Simulation summary

formula, space group, theory, heat capacity C_v at 50 K [J/(mol K)], heat capacity C_v at 100 K [J/(mol K)], heat capacity C_v at 200 K [J/(mol K)], heat capacity C_v at 298 K [J/(mol K)], heat capacity C_v at 600 K [J/(mol K)], heat capacity C_v at 1000 K [J/(mol K)]
Ba2CuO3, "Immm, #71", DFT-r2SCAN, 33.6, 75.6, 117.0, 132.6, 145.2, 148.2
SnIrS, P21/c, DFT-r2SCAN, 18.3, 42.3, 63.0, 69.0, 73.2, 74.4
6H-RbMgCl3, -, r2SCAN+rVV10, 48.5, 84.0, 110.0, 117.5, 123.0, 124.0
PrCd3P3, "P6_3/mmc, #194", DFT-r2SCAN, 67.2, 113.4, 151.9, 163.1, 171.5, 173.6
MnAu4, "I4/m, #87", DFT-r2SCAN, 68.5, 104.0, 119.0, 122.0, 124.0, 124.5
Ag3BiCd2O6, "C2/m, #12", DFT-r2SCAN, 83, 142, 217, 253, 286, 294
BaPdGe3, "I4mm, #107", DFT-r2SCAN, 51.0, 94.5, 116.0, 120.5, 123.5, 124.5
Ca2InOsO6, P21/c, DFT-r2SCAN, 28, 84, 160, 198, 234, 243
spinel AgInCr4S8, -, DFT-r2SCAN, 57, 155, 270, 309, 339, 346
PbZrO3, "Cm, #8", DFT-r2SCAN, 29.0, 56.0, 89.0, 104.0, 118.5, 122.5
YbCuBi, "P6_3mc, #186", DFT-r2SCAN, 43.8, 63.9, 71.7, 73.5, 74.4, 74.7
LiVO(PO4), Pnma, r2SCAN+U, 11.2, 45.6, 100.8, 132.0, 174.4, 188.8